{"compound": "In4Te3 (tetraindium tritelluride)", "space_group": "Pnnm", "system": "start: r²SCAN", "expt.": "band gap = 0.48 eV (In4Se3 type, orthorhombic, direct)", "method": "G₀W₀@r2SCAN", "smallest vertical quasi-particle gap at the G₀W₀ level with an r²SCAN reference [eV]": 0.57, "smallest vertical gap minus band gap by single-shot GW on r2SCAN orbitals [eV]": 0.00}